Q: What does PBEsol+U give for Cs<sub>2</sub>MnHgF<sub>6</sub> (space group Fm-3m)?
A: The cell volume V (40 atoms) is 753.9 Å³.

Q: What does r2SCAN+D4 give for titanium nitride bromide (space group R-3m)?
A: The unit cell volume (hexagonal axes) is 292.7 Å³, the number of formula units Z is 6 and the volume per atom is 16.26 Å³.

Task: estimate the DFT (r2SCAN) result for silicon phosphide (space group P-3m1).
Answer: conventional cell volume (Z = 2) 86.88 Å³ and volume per atom 21.72 Å³

Task: estimate the optB88-vdW result for HfZr2Cu (space group P4/mmm).
Answer: volume of the unit cell (4 atoms) 79.35 Å³

Q: What does r2SCAN+rVV10 give for NOF (space group P212121)?
A: The conventional cell volume is 160.6 Å³ and the number of formula units Z is 4.

Q: What does PET-MAD-S 1.6 (machine-learned potential) give for NaCuF<sub>2</sub> (space group P6<sub>3</sub>/mmc)?
A: The cell volume V is 92.01 Å³, the number of formula units Z is 2 and the volume per atom is 11.50 Å³.

Task: estimate the SevenNet-l3i5 (machine-learned potential) result for Al2Ge2O7 (space group C2/m).
Answer: volume of the unit cell (Z = 2) 243.1 Å³ and volume per atom 11.05 Å³

Task: estimate the DFT (r2SCAN) result for CuZn<sub>2</sub>AlTe<sub>4</sub> (space group I-4).
Answer: volume of the unit cell (16 atoms) 447.0 Å³ and volume per atom 27.94 Å³